Calculated properties

cobalt hureaulite (Co₅(HPO₄)₂(PO₄)₂·4H₂O) by r2SCAN+U → conventional cell volume 1423 Å³, number of atoms in the cell 156
MgAg2SiTeSe3 (Cm) by r2SCAN meta-GGA → cell volume V 424.7 Å³, number of atoms in the cell 16
FeMn₃Si₄ (R3) by DFT (PBE) → unit-cell volume (hexagonal axes) 275.4 Å³, number of atoms in the cell 24
AlGa3S4Br4 (Cm) by HSE06+D3 → volume of the conventional unit cell 634.0 Å³, number of formula units Z 2
Mo₅Ta₃ (P4/mmm) by r2SCAN+SOC → cell volume 131.1 Å³, number of formula units Z 1
Al₃OsTh₂ (P6₃/mmc) by r2SCAN meta-GGA → unit-cell volume (12 atoms) 243.2 Å³
SrEuAs2 (P63/mmc) by r2SCAN meta-GGA → unit-cell volume 239.4 Å³, number of atoms in the cell 8, volume per atom 29.93 Å³
NbMo₃C₂N₂ (R3̄m) by PET-MAD-S 1.6 (machine-learned potential) → cell volume (hexagonal axes) 254.5 Å³, number of formula units Z 3
rock-salt LaSb (Fm-3m) by DFT (PBEsol) → unit cell volume (8 atoms) 268.1 Å³
Sn₄Ni₃ (C2/m) by PBE0 → volume of the conventional unit cell (Z = 2) 245.3 Å³, volume per atom 17.52 Å³
Ga₂InBN₄ (P3m1) by PET-MAD-S 1.6 (machine-learned potential) → volume of the unit cell 88.09 Å³, number of atoms in the cell 8
ThBaN₂ (P6₃/mmc) by r2SCAN meta-GGA → cell volume 157.2 Å³, number of atoms in the cell 8
ZnHg₂Se₃ (Cm) by HSE06 hybrid DFT → cell volume V 327.5 Å³, number of formula units Z 2
NiSr₄O₅ (Pmmn) by r2SCAN+U → unit cell volume (Z = 8) 1229 Å³
AgNiF4 (C2/m) by r2SCAN+U → cell volume 155.8 Å³, number of atoms in the cell 12, volume per atom 12.98 Å³
Zn₃PdPt₂Zr₃ (P6̄2m) by r2SCAN+SOC → unit cell volume (9 atoms) 155.7 Å³, volume per atom 17.30 Å³
GaZnAu₂La (F222) by r2SCAN+SOC → unit cell volume 417.3 Å³, number of atoms in the cell 20
AlGe2TaO6 (Fm-3m) by AM05 → unit-cell volume 448.6 Å³, number of formula units Z 4, volume per atom 11.21 Å³
Zr₂I₃Br (Pmn2₁) by r2SCAN meta-GGA → unit cell volume (12 atoms) 391.3 Å³
Zn₂NiMg₂Ge (C2/m) by HSE06 hybrid DFT → unit cell volume 187.9 Å³, number of formula units Z 2
Bi3InSe6 (R3m) by rev-vdW-DF2 → unit cell volume (hexagonal axes) 843.9 Å³, number of formula units Z 3, volume per atom 28.13 Å³
Ir₃Ca₅S₁₂ (P6̄2m) by DFT (PBEsol) → unit cell volume (Z = 1) 389.6 Å³
MnP-type NiSi (Pnma) by PET-OMat (a learned potential that was trained on PBE), at its own relaxed structure and not DFT's → unit-cell volume (8 atoms) 96.96 Å³
Sc2W2Si2C (C2/m) by r2SCAN meta-GGA → cell volume 224.4 Å³, number of atoms in the cell 14